Formula	Space group	Functional	Remark	Bulk over shear modulus	Longitudinal sound speed [km/s]	Transverse sound speed [km/s]	Mean sound speed [km/s]	Debye temperature [K]	Minimum lattice thermal conductivity [W/(m K)]
Nb3Pt4Al2	C2/m	r2SCAN	metallic, and in good metals electrons carry most of the heat	2.71	5.04	2.50	2.81	334	0.89
Ba4Y2Cu6O13 (YBCO6.5)	Fmmm	r2SCAN	-	2.10	5.36	2.89	3.22	398	1.1
Y8P3NS4	R-3m	r2SCAN	metallic, and in good metals electrons carry most of the heat	1.45	6.35	3.81	4.21	454	1.0
Li5ReN4	Pmmn	r2SCAN	-	1.54	5.77	3.40	3.77	509	1.4
Cu2O(SeO4)	C2/m	r2SCAN	-	4.43	4.62	1.93	2.18	279	0.87
Ca3Fe2O5Cl2	I4/mmm	r2SCAN+U+rVV10	-	1.90	6.24	3.47	3.87	476	1.3
La4SiBiSe2	P2/m	r2SCAN+rVV10	metallic, and in good metals electrons carry most of the heat	1.75	4.18	2.38	2.64	251	0.50
DyMoO4Cl	C2/m	r2SCAN	-	3.51	4.76	2.16	2.44	281	0.76